First-principles data

## La7Ni3 [P63mc]
DFT-PBEsol results
electrical resistivity of a square nanowire 8 nm wide at 300 K: 237.6 μΩ cm